a-Si<sub>25.8</sub>B<sub>15.2</sub>O<sub>28.3</sub>N<sub>30.7</sub>; r²SCAN+rVV10 (remark: a learned potential made the glass); phonon entropy at room temperature 1.30 k_B per atom; zero-point energy (ZPE) 119 meV atom⁻¹
amorphous W50B40Ir10; r2SCAN meta-GGA (remark: a learned potential made the glass); phonon entropy at room temperature 3.09 k_B per atom; zero-point energy (ZPE) 56.7 meV atom⁻¹
amorphous tantalum aluminum germanium oxide (Ta<sub>0.51</sub>Al<sub>0.26</sub>Ge<sub>0.23</sub>O<sub>2.125</sub>); r²SCAN+rVV10 (remark: a learned potential made the glass); phonon entropy at room temperature 2.25 k_B per atom; zero-point energy (ZPE) 77.8 meV atom⁻¹
a-Al<sub>20.9</sub>Hf<sub>16.4</sub>O<sub>59.5</sub>N<sub>3.1</sub>; r²SCAN+rVV10 (remark: a learned potential made the glass); phonon entropy at room temperature 1.98 k_B per atom; zero-point energy (ZPE) 80.0 meV atom⁻¹
amorphous Ge29Sb19Si13Se39; r²SCAN+rVV10 (remark: a learned potential made the glass); phonon entropy at room temperature 4.59 k_B per atom; zero-point energy (ZPE) 30.7 meV atom⁻¹
a-Si:H (8 at.% H, mass density 2.391 g cm⁻³); r²SCAN+rVV10 (remark: a learned potential made the glass); phonon entropy at room temperature 2.33 k_B per atom; zero-point energy (ZPE) 71.4 meV atom⁻¹
amorphous Zr64Y36 oxynitride with 50% N; r²SCAN+rVV10 (remark: a learned potential made the glass); phonon entropy at room temperature 2.43 k_B per atom; zero-point energy (ZPE) 64.8 meV atom⁻¹
Co-Ta-Fe-Zr metallic glass (11 at.% Ta, 10 at.% Fe and 7 at.% Zr, balance Co); r2SCAN meta-GGA (remark: a learned potential made the glass; some cells are partly ordered); phonon entropy at room temperature 3.81 k_B per atom; zero-point energy (ZPE) 33.8 meV atom⁻¹
a-Si<sub>0.457</sub>N<sub>0.543</sub>:H (30 at.% H, mass density 2.261 g cm⁻³); r²SCAN+rVV10 (remark: a learned potential made the glass); phonon entropy at room temperature 1.144 k_B per atom; zero-point energy (ZPE) 152 meV atom⁻¹
amorphous Si62Ca38 oxynitride with 22% N; r²SCAN+rVV10 (remark: a learned potential made the glass); phonon entropy at room temperature 1.90 k_B per atom; zero-point energy (ZPE) 91.0 meV atom⁻¹
amorphous Fe76B14Co10; r2SCAN meta-GGA (remark: a learned potential made the glass; some cells are partly ordered); phonon entropy at room temperature 3.21 k_B per atom; zero-point energy (ZPE) 44.6 meV atom⁻¹
amorphous silicon potassium boron sodium oxide (Si<sub>0.5</sub>K<sub>0.3</sub>B<sub>0.13</sub>Na<sub>0.07</sub>O<sub>1.38</sub>); r²SCAN+rVV10 (remark: a learned potential made the glass; the cells have voids); phonon entropy at room temperature 2.24 k_B per atom; zero-point energy (ZPE) 91.6 meV atom⁻¹